First-principles data

Task: estimate the r2SCAN result for ScPd₉Te₂ (P4/mmm, #123).
Answer: N_3d(E_F) of Sc in states/(eV·Sc atom) 0.33, N_4d(E_F) of Pd in states/(eV·Pd atom) 0.53, N_5s(E_F) of Te in states/(eV·Te atom) 0.055 and N_5p(E_F) of Te in states/(eV·Te atom) 1.03

Task: estimate the r2SCAN+rVV10 result for orthorhombic NiSi (011) covered by body-centered tetragonal In (110), fit 4.
Answer: work of separation 1.86 J/m^2, shortest interfacial contact distance 2.62 Å and Φ(In) − Φ(NiSi) -0.648 eV

Q: What does r2SCAN with spin–orbit coupling give for electrons in chalcopyrite InAlAs₂?
A: The peak τ-scaled power factor σS²/τ at 300 K is 4.4 ×10¹⁰ W/(m K² s), the peak τ-scaled power factor σS²/τ at 600 K is 26 ×10¹⁰ W/(m K² s) and the peak τ-scaled power factor σS²/τ at 900 K is 63 ×10¹⁰ W/(m K² s).

Task: estimate the r2SCAN result for Mg2HfO4 (Imma).
Answer: minimum optical phonon frequency ω_min at the Γ point (imaginary modes negative) 80.65 cm-1, orientation-averaged phonon thermal conductivity at 300 K 15.93 W m⁻¹ K⁻¹ and isotopically pure lattice thermal conductivity κ_pure at 300 K, averaged over x, y and z 16.15 W m⁻¹ K⁻¹

Q: What does r2SCAN+rVV10 give for rhombohedral Al₂O₃ (011̄2) covered by fcc Ag (110), fit 2?
A: The shortest interfacial contact distance is 2.33 Å and the interfacial dipole energy is 0.470 eV.

Task: estimate the r2SCAN result for a niobium-on-germanium substitution in A15 Mo₃Ge (25% Nb-doped).
Answer: density of electronic states g(E) within roughly 0.4 eV on either side of the Fermi level 0.542 states/eV per atom

Q: What does LDA give for Ni₄ZnGaN₂ (P6̄m2, #187)?
A: The density of electronic states g(E) within roughly 0.2 eV on either side of the Fermi level is 0.769 states/eV per atom.

Q: What does r2SCAN+U+rVV10 give for NiIrCl5 (C2/m)?
A: The V/N is 21.5 Å^3/atom.

Task: estimate the r2SCAN result for K₃ReO₂(CN)₄ (P1̄, #2).
Answer: bulk elastic modulus 21 GPa

Task: estimate the r2SCAN result for GdAlO₃ (R3̄c, #167).
Answer: formation energy from the elements -3.57 eV/atom
Experimentally, GdAlO3 (perovskite, Pnma) has a formation enthalpy of -1785 kJ/mol (298 K).

Task: estimate the SevenNet-l3i5 (machine-learned potential) result for KAgCdS₂ (P2/c, #13).
Answer: minimum optical phonon frequency ω_min at the Γ point (imaginary modes negative) 36.90 cm-1

Task: estimate the rVV10 result for AuGaTe₂ (P1, #1).
Answer: minimum optical phonon frequency ω_min at the Γ point (imaginary modes negative) 24.48 cm-1